Computed values

AMSET without the carriers' screening of phonons (r2SCAN's bands fitted to HSE06's, with spin-orbit coupling) run on AgGaTeSe [I212121] finished: mobility of holes at 600 K by AMSET = 29 cm²/(V s), peak power factor with holes at 600 K by AMSET = 12.0 μW/(cm K²), Seebeck coefficient with 10¹⁹ holes per cm³ at 600 K by AMSET = 367 μV/K, peak figure of merit with holes at 600 K for an assumed lattice = 0.50, mobility of holes at 600 K by AMSET along the second-best axis = 30 cm²/(V s), rate at which polar phonons scatter holes in the pure crystal at 600 K = 86.2 per ps
AMSET without the carriers' screening of phonons (r2SCAN's bands fitted to HSE06's, with spin-orbit coupling) run on chalcopyrite CuGaS2 [I-42d] finished: mobility of holes at 600 K by AMSET = 18 cm²/(V s), peak power factor with holes at 600 K by AMSET = 26.3 μW/(cm K²), Seebeck coefficient with 10¹⁹ holes per cm³ at 600 K by AMSET = 463 μV/K, peak figure of merit with holes at 600 K for an assumed lattice = 0.77, mobility of holes at 600 K by AMSET along the second-best axis = 17 cm²/(V s), rate at which polar phonons scatter holes in the pure crystal at 600 K = 99.0 per ps
AMSET without the carriers' screening of phonons (r2SCAN's bands fitted to HSE06's, with spin-orbit coupling) run on MgZnSi₂P₄ [I-4] finished: mobility of holes at 600 K by AMSET = 44 cm²/(V s), peak power factor with holes at 600 K by AMSET = 26.1 μW/(cm K²), Seebeck coefficient with 10¹⁹ holes per cm³ at 600 K by AMSET = 419 μV/K, peak figure of merit with holes at 600 K for an assumed lattice = 0.82, mobility of holes at 600 K by AMSET along the second-best axis = 41 cm²/(V s), rate at which polar phonons scatter holes in the pure crystal at 600 K = 54.0 per ps
AMSET without the carriers' screening of phonons (r2SCAN's bands fitted to HSE06's, with spin-orbit coupling) run on CaSn2O3 [Pnma] finished: mobility of holes at 600 K by AMSET = 8 cm²/(V s), peak power factor with holes at 600 K by AMSET = 3.7 μW/(cm K²), Seebeck coefficient with 10¹⁹ holes per cm³ at 600 K by AMSET = 380 μV/K, peak figure of merit with holes at 600 K for an assumed lattice = 0.20, mobility of holes at 600 K by AMSET along the second-best axis = 10 cm²/(V s), rate at which polar phonons scatter holes in the pure crystal at 600 K = 248.2 per ps
AMSET without the carriers' screening of phonons (r2SCAN's bands fitted to HSE06's, with spin-orbit coupling) run on Zn4Se3S [I-42m], temperature: 600, bands: hse06, carriers: holes, doping: 19 finished: mobility of holes at 600 K by AMSET = 15 cm²/(V s), mobility of holes at 600 K by AMSET along the second-best axis = 15 cm²/(V s), share of polar phonons in the pure crystal's scattering of holes at 600 K = 95 %, rate at which polar phonons scatter holes in the pure crystal at 600 K = 147.5 per ps, mobility with 10¹⁹ holes per cm³ at 600 K by AMSET = 12 cm²/(V s), conductivity with 10¹⁹ holes per cm³ at 600 K by AMSET = 20 S/cm